DFT results

Within r2SCAN, the O_S–Cl_S complex in 2H-MoS2 is found to have a lowest energy found relative to the nearest pair (charge +1, 4.44 Å apart) of 0.16 eV and a lowest energy found relative to the nearest pair (charge +1, 4.77 Å apart) of 0.08 eV.

Tl2TcBr2Cl4 [I4/mmm, #139] was studied in r2SCAN+rVV10, where its volume equals 27.0 Å³/atom.

BaIr4B4 [P4_2/n, #86] was studied in r2SCAN, where its formation energy equals -0.45 eV/atom.

Within r2SCAN+U, Cr2MoO6 [P4_2/mnm, #136] is found to have a shear modulus of 109 GPa, a Young's modulus of 282 GPa, a Poisson ratio of 0.29, a density of 5.29 g/cm³, a hydrostatic bulk modulus of 225 GPa and a universal anisotropy index of 1.9.